Q: What does PBEsol give for InPdV<sub>4</sub> (Cmmm, no. 65)?
A: The cell volume V is 172.7 Å³, the number of atoms in the cell is 12 and the volume per atom is 14.39 Å³.

Q: What does PBEsol give for MoBr<sub>3</sub> (Pmmn, no. 59)?
A: The cell volume V is 476.8 Å³ and the number of atoms in the cell is 16.